First-principles data

When CaGaAl (P-6m2) is calculated with r²SCAN, the wavelength (dip in reflectance) is 420 nm and the reflectance (dip in reflectance) is 38 %.
We ran r²SCAN+rVV10 on La4As2SeS (Imma) and found that its wavelength (dip in reflectance) is 390 nm and its reflectance (dip in reflectance) is 24 %.
When NiGe4 (I4/mmm) is calculated with r²SCAN, the wavelength (dip in reflectance) is 420 nm and the reflectance (dip in reflectance) is 62 %.
When Au2ZnAl6 (Immm) is calculated with r²SCAN, the wavelength (dip in reflectance) is 660 nm and the reflectance (dip in reflectance) is 30 %.
We ran r²SCAN on La4AgGa12 (Im-3m) and found that its wavelength (dip in reflectance) is 650 nm and its reflectance (dip in reflectance) is 65 %.
When VMnCo4Si2 (R-3m) is calculated with r²SCAN, the wavelength (dip in reflectance) is 620 nm and the reflectance (dip in reflectance) is 44 %.
When CaZn3 (Cmcm) is calculated with r²SCAN, the wavelength (dip in reflectance) is 500 nm and the reflectance (dip in reflectance) is 58 %.
We ran r²SCAN on TaNb2C3 (C2/m) and found that its wavelength (dip in reflectance) is 440 nm and its reflectance (dip in reflectance) is 31 %.